DFT results

r2SCAN+rVV10 with HSE06 band edges predicts that an Al(110) [Fm-3m]/NbFeSb(110) [F-43m] Schottky contact (remark: this method failed a lab check: a barrier's change between two metals on one substrate) has an electron barrier of 0.514 eV and a hole barrier of 0.742 eV.
r2SCAN+rVV10 with HSE06 band edges gives a PdCoO2(0001) [R-3m]/BN(0001) [P63/mmc] Schottky contact (remark: this method failed a lab check: a barrier's change between two metals on one substrate) an electron barrier of 2.13 eV and a hole barrier of 3.39 eV.
r2SCAN with HSE06 band edges gives a ZrSi2 contact to Si(110), with Bi segregated at the interface (remark: this method failed its lab check) an electron barrier of 0.36 eV and a hole barrier of 0.75 eV.
r2SCAN with HSE06 band edges predicts that ZrGe2 on AlGaN2(000-1) (remark: this method failed its lab check) has an electron barrier of 2.19 eV and a hole barrier of 1.99 eV.
r2SCAN with HSE06 band edges predicts that a ZrSi2 contact to In2AsP(001) (remark: this method failed a lab check: a barrier's change between two contacts on one III–V crystal; this method failed a lab check: a barrier's change between two nitrides or other such compounds on Si or Ge) has an electron barrier of 0.05 eV and a hole barrier of 0.70 eV.
r2SCAN+rVV10 with HSE06 band edges predicts that a NbTe4(110) [P4/mcc]/Ca2ZnN2(110) [I4/mmm] Schottky contact (remark: this method failed a lab check: a barrier's change between two metals on one substrate) has an electron barrier of 0.775 eV and a hole barrier of 0.824 eV.
r2SCAN+rVV10 with HSE06 band edges predicts that Fm-3m Al(100) on I-42m Ag2ZnSnS4(001) (remark: this method failed a lab check: a barrier's change between two metals on one substrate) has an electron barrier of 0.391 eV and a hole barrier of 0.934 eV.
r2SCAN with HSE06 band edges gives a Ta2Ni contact to AlGaN2(000-1) (remark: this method failed its lab check) an electron barrier of 2.37 eV and a hole barrier of 1.81 eV.
r2SCAN with HSE06 band edges gives an Er3Si5 contact to Si(110), with S segregated at the interface (remark: this method failed its lab check; 4f levels left out) an electron barrier of 0.35 eV and a hole barrier of 0.77 eV.
r2SCAN+rVV10 with HSE06 band edges gives the Li2O(111)/Ru(0001) interface an electron barrier of 5.11 eV.
r2SCAN with hybrid band edges predicts that 4H-SiC with an a-In0.7Ti0.3ON0.43 overlayer (remark: a learned potential made the glass; this method failed a lab check: barrier for electrons) has an electron barrier of -1.673 eV.
r2SCAN+rVV10 with HSE06 band edges predicts that monolayer SnSe2 on Ti(10-10) (remark: the sheet didn't stay whole; this method failed a lab check: a barrier's change between two contacts, against spectra) has an electron barrier of 0.524 eV and a hole barrier of 0.911 eV.